Sc2Co3Ga [R-3m], -0.5% strain applied along the [1-100] axis by TASK → density of states within about 0.2 eV of the Fermi level 1.139 states/eV per atom
TlCu3Se2 [C2/m] by HSE06+SOC → undoped carriers of each sign (300 K) 1.1e+14 per cm³, undoped carriers of each sign (600 K) 1.7e+17 per cm³, undoped carriers of each sign (900 K) 2.7e+18 per cm³